1. TiNb₁₆Cu intermetallic (P3̄1m, no. 162): r²SCAN conventional cell volume 317.5 Å³, number of formula units Z 1
2. zinc tin telluride Zn₃SnTe₄ (I4̄2m, no. 121): SCAN0 cell volume V 511.4 Å³, number of atoms in the cell 16
3. Y₄CO (P2/m, no. 10): r²SCAN+rVV10 unit-cell volume 128.5 Å³, number of atoms in the cell 6
4. Tl2Nb3Br9 (C2/m): r²SCAN+rVV10 unit cell volume (56 atoms) 1604 Å³
5. cesium yttrium mercury selenide CsYHgSe₃ (Cmcm, no. 63): r²SCAN cell volume V (Z = 4) 765.8 Å³
6. ScZnAl (Cmcm): r²SCAN unit cell volume (Z = 8) 412.6 Å³
7. ZrW2 (P63/mmc): HSE06 cell volume V (Z = 4) 221.1 Å³
8. hexagonal Na₂CO₃: HSE06 conventional cell volume 148.1 Å³, number of formula units Z 2, volume per atom 12.34 Å³
9. BiAlTeO₆ (P3̄1c, no. 163): HSE06 volume of the conventional unit cell (18 atoms) 223.2 Å³, volume per atom 12.40 Å³
10. Ni2P (P-62m): r²SCAN-L volume of the unit cell 100.4 Å³, number of formula units Z 3
11. Ca2Cr2BO7 (P-421m): PBE+U unit cell volume (24 atoms) 299.0 Å³
12. Y₃Au₂CuAl₃ intermetallic (P6̄2m, no. 189): MACE-MPA-0 (machine-learned potential) conventional cell volume (9 atoms) 186.2 Å³
13. magnesium arsenide MgAs₄ (P2₁/c, no. 14): PET-MAD-S 1.6+D3(BJ) (machine-learned potential) volume of the conventional unit cell 225.8 Å³, number of formula units Z 2
14. Ti₆V₆Cr₂Cu intermetallic (Fmmm, no. 69): PBEsol unit cell volume (60 atoms) 833.9 Å³
15. SrPdSn3 (I4mm): HSE06 unit cell volume (Z = 2) 262.3 Å³, volume per atom 26.23 Å³
16. aluminum oxide Al₂O₃ (R3m, no. 160): PBE unit cell volume (hexagonal axes) 139.5 Å³, number of atoms in the cell 15
17. Cu₂SiO₃ (Cmc2₁, no. 36): SevenNet-l3i5 (machine-learned potential) volume of the unit cell (Z = 4) 301.8 Å³, volume per atom 12.57 Å³
18. barium bismuth iridium oxide Ba₂BiIrO₆ (R3̄, no. 148): r²SCAN conventional cell volume (hexagonal axes, Z = 3) 459.0 Å³
19. BaGa₂B₂Se₇ (R32, no. 155): r²SCAN conventional cell volume (hexagonal axes) 1183 Å³, number of atoms in the cell 36
20. RbSc(SO₄)₂ (P3̄, no. 147): r²SCAN unit cell volume (12 atoms) 182.4 Å³
21. sodium tantalum selenide NaTa₂Se₄ (Imm2, no. 44): r²SCAN unit cell volume (14 atoms) 323.8 Å³
22. Li₂GeF₆ (R3, no. 146): PBEsol volume of the conventional unit cell (hexagonal axes) 292.9 Å³, number of formula units Z 3
23. LaPtAu intermetallic (P6̄2m, no. 189): r²SCAN+rVV10 volume of the conventional unit cell 200.4 Å³, number of atoms in the cell 9
24. Ga₄AlSb₄As (Imm2, no. 44): LDA cell volume V 542.4 Å³, number of formula units Z 2